{"formula": "AlHg2AgTe4", "sg": "I-42m", "xc": "r²SCAN", "ΔHf [eV per atom]": -0.32}
{"formula": "Pd4As", "sg": "P-421c", "xc": "r²SCAN", "K0 [GPa]": 163}
{"formula": "ordered Mg0.5Cd0.5Se", "sg": "P3m1", "case": "V_Cd^0 (site 1 of 3), 48-atom cell, from the pure elements", "xc": "LDA", "remark": "doubtful: it includes the strain energy of another functional's geometry", "formation energy E_f [eV]": 3.66}
{"formula": "Sr3P6O6N8", "sg": "P-3", "case": "negative charge carriers (e⁻)", "xc": "HSE06 + SOC", "(S²σ/τ)_max at T = 300 K [×10¹⁰ W/(m K² s)]": 5.3, "(S²σ/τ)_max at T = 600 K [×10¹⁰ W/(m K² s)]": 13, "(S²σ/τ)_max at T = 900 K [×10¹⁰ W/(m K² s)]": 19}